DFT results

LaMn6Ge6 (space group Cmmm, no. 65); r²SCAN; cell volume per atom 17 Å3/atom
TiO2(112) (I41/amd) on Na3PaF8(001) (I4/mmm); r²SCAN+rVV10 with HSE06 band edges; band offset VBM(TiO2) − VBM(Na3PaF8) -1.32 eV; band offset CBM(TiO2) − CBM(Na3PaF8) -4.03 eV
Ba3Mg2Cu2P4 (space group P-3m1, no. 164), T = 600 K; r²SCAN; lattice contribution to the thermal conductivity along a within one grain of size 100 nm 1.3 W/m·K; grain-interior phonon thermal conductivity parallel to b at 100 nm grain size 1.3 W/m·K; intragranular κ_lat along the c axis (grain size 100 nm) 0.87 W/m·K
LuAl2Si2 (space group P-3m1); r²SCAN; cell volume per atom 19 Å3/atom
Sc2VPO8 (space group Amm2, no. 38); HSE06+BSE; binding energy E_bind of the lowest momentum-direct exciton 1.141 eV; optical gap (lowest bright exciton) 3.577 eV; index of refraction n at a wavelength of 589 nm accounting for electron-hole attraction 2.043
Ca3Al2N4 (space group Pnna, no. 52), T = 600 K; r²SCAN; cubic anharmonic force as a percentage of the harmonic force at classical thermal displacements 19; percentage contribution of four-phonon processes to the scattering of heat-carrying phonons 12; percentage contribution of tunneling to thermal conductivity 38
Al0.938Mo0.062P (space group F-43m, no. 216), chemically disordered alloy; r²SCAN; E_mix 36.3 meV/atom; interaction parameter of mixing Ω_mix 1.237 eV per shared site; density 2.51 g/cm³; volume expansion relative to Vegard's rule 0.4 %
Rb3SrCe2O6 (space group C2/m, no. 12); r²SCAN+U; electronic density of states at the Fermi level N(EF) 0.73 per eV per atom
FrYMnTe3 (space group Cmcm, no. 63); r²SCAN+rVV10; energy above hull (E_hull) 0.0 meV/atom; density 5.61 g/cm³; SOC-corrected formation energy -1.311 eV per atom
TaFeRh6 (space group P4/mmm, no. 123); r²SCAN; total DOS at the Fermi energy calculated with SOC 0.64 per eV per atom; cohesive energy with SOC 5.83 eV per atom
Fe2Al (space group P-3m1, no. 164), (0001) slab, 10.2 Å thick layer; LDA; average DOS within approximately ±0.2 eV of the Fermi level 0.753 states/eV per atom; spin polarization around the Fermi energy -27.35 %; max. atomic spin moment ms 2.239 μB; magnetocrystalline anisotropy energy (MAE, easy axis positive) -0.078 meV/atom; MAE per unit area of the film (positive for easy axis) -1.109 mJ/m²; orbital part of the moment on the most strongly magnetic element 0.049 μB
SrCu4Si (space group Cmmm); r²SCAN; bare conduction-electron plasma energy Ep 5.86 eV; minimum principal-axis bare plasma energy ħω_p,min 4.66 eV; lowest plasmon energy 12.66 eV; plasmonic FOM (−Re ε/Im ε) at 633 nm 0.74; solar absorptance of an opaque sample 32 %; daylight transmittance of a 10 nm film 41 %
Pb2(CO3)F2 (space group Pbcn, no. 60); r²SCAN; E_f -1.9 eV per atom
HfAu2 (space group I4/mmm); LDA; E_f -0.6 eV per atom
Co2NiIr (space group I-4m2, no. 119); r²SCAN; ηQ(Ni) 0.00
tetragonal WSi2 (space group I4/mmm); MACE-MPA-0 (a learned potential that was trained on PBE), at its own relaxed structure and not DFT's; E_f -0.4 eV per atom; vs expt.: formation enthalpy -91.8 kJ/mol
CsLiOsCl6 (space group P312, no. 149); r²SCAN+rVV10; Os-site μ_spin magnitude (incl. SOC) 1.10 μB; net spin moment with SOC 1.86 μB per formula unit
chalcopyrite CuGaS2; r²SCAN (remark: signs depend on the cell's orientation); electronic EO coefficient r41^el -1.05 pm/V; electronic EO coefficient r63^el -1.04 pm/V
NbAuIn (space group P63/mmc, no. 194); PET-MAD-S 1.6 (machine-learned potential); E_f -0.1 eV per atom
KTl2YF6 (space group P21/c, no. 14); r²SCAN; Vzz(K) -1.38 ×10²¹ V/m²; ηQ(K) 0.07; modulus of the potassium nuclear quadrupole coupling e²Qq/h 2.01 MHz; highest pure quadrupole resonance frequency of potassium 1.01 MHz; Vzz(Tl) -3.82 ×10²¹ V/m²; ηQ(Tl) 0.71
SeS (space group Fddd, no. 70); r²SCAN+rVV10; Vzz(Se) -62.4 ×10²¹ V/m²; ηQ(Se) 0.48; Vzz(S) -25.2 ×10²¹ V/m²; ηQ(S) 0.61; modulus of the sulfur nuclear quadrupole coupling e²Qq/h 42.3 MHz; highest pure quadrupole resonance frequency of sulfur 22.4 MHz
EuCr(PO4)2 (space group C2/c); r²SCAN+U; E_f -2.8 eV per atom
HfZrO4 (space group Pc), Ta on Hf's site next to Y on Zr's site, an ordered alloy; HSE; pair binding energy for Fermi energy at mid-gap (> 0 is attractive) 0.26 eV; pair binding energy for neutral pair from neutral constituents (> 0 is attractive) 4.31 eV
K3InSb2 (space group Ibam, no. 72); r²SCAN+rVV10; avg. Bader vol. (K) 26.2 Å^3; avg. Bader vol. (In) 25.9 Å^3; avg. Bader vol. (Sb) 63.1 Å^3